Calculated properties

ordered In0.25Ga1.75O3 [P-1], Mg substituting for In (Mg_In), in the growth that favours it most / r2SCAN with HSE06 band edges (remark: further charges may be stable) / formation energy E_f of the defect with charge -1 for a Fermi level at the top of the valence band: 2.92 eV
Ag3Sn2Si3P6 [I-43m], As substituting for P (As_P), in the growth that favours it most / r2SCAN with HSE06 band edges / formation energy E_f of the defect with charge 0 for a Fermi level at the top of the valence band: -0.05 eV
double perovskite La2MgPtO6, Pt on the La site (Pt_La), in the growth that favours it most / r2SCAN with HSE06 band edges / formation energy E_f of the defect with charge +2 for a Fermi level at the top of the valence band: 1.86 eV / formation energy E_f of the defect with charge +1 for a Fermi level at the top of the valence band: 1.56 eV / formation energy E_f of the defect with charge 0 for a Fermi level at the top of the valence band: 2.86 eV / formation energy E_f of the defect with charge -1 for a Fermi level at the top of the valence band: 4.31 eV / formation energy E_f of the defect with charge -2 for a Fermi level at the top of the valence band: 7.08 eV / formation energy E_f of the defect with charge -3 for a Fermi level at the top of the valence band: 10.00 eV
SrZrF6 [Cmme], O on F's site, site 8m at 0 0.08 0.15, in the growth that favours it most / r2SCAN with HSE06 band edges / formation energy E_f of the defect with charge +3 for a Fermi level at the top of the valence band: -2.47 eV / formation energy E_f of the defect with charge +2 for a Fermi level at the top of the valence band: -1.47 eV / formation energy E_f of the defect with charge +1 for a Fermi level at the top of the valence band: 0.07 eV / formation energy E_f of the defect with charge 0 for a Fermi level at the top of the valence band: 2.02 eV / formation energy E_f of the defect with charge -1 for a Fermi level at the top of the valence band: 5.55 eV